Computed values

Q: What does r²SCAN, with independent particles give for Pt2Cu (Pnma)?
A: The k (film, λ = 365 nm) is 2.90 and the Re(ñ) of the film at 365 nm is 1.60.

Q: What does r²SCAN, with independent particles give for rutile VO2 (P42/mnm)?
A: The k (film, λ = 365 nm) is 1.02 and the Re(ñ) of the film at 365 nm is 3.00.

Q: What does r²SCAN+U with the gap of HSE06, with independent particles give for La2CuFeO6 (R-3)?
A: The k (film, λ = 365 nm) is 0.58 and the Re(ñ) of the film at 365 nm is 1.90.

Task: estimate the r²SCAN+rVV10, with independent particles result for Ba4Bi2I (I-42d).
Answer: k (film, λ = 365 nm) 1.42 and Re(ñ) of the film at 365 nm 2.68